{"formula": "SiSn", "sg": "P6₃mc", "xc": "DFT-PBEsol", "lowest zone-center optical phonon frequency (negative if imaginary) [cm^-1]": 42.13, "average lattice thermal conductivity at room temperature [W m⁻¹ K⁻¹]": 57.73, "lattice thermal conductivity perpendicular to the c axis at room temperature [W m⁻¹ K⁻¹]": 61.49, "κL,c(300 K) [W m⁻¹ K⁻¹]": 50.22, "Tr(κL)/3 at room temperature with zero isotopic mass variance [W m⁻¹ K⁻¹]": 67.54}
{"formula": "W₃Re₂", "sg": "R-3m", "xc": "DFT-PBEsol", "bulk modulus [GPa]": 346}
{"formula": "KLaTi₂O₆", "sg": "R3", "xc": "DFT-HSE06", "computed smallest valence-to-conduction band separation at the same k-point [eV]": 3.83}
{"formula": "Fe₂GaGeN₄", "sg": "I-4", "xc": "DFT-r2SCAN", "volume per atom [Å3/atom]": 11.3}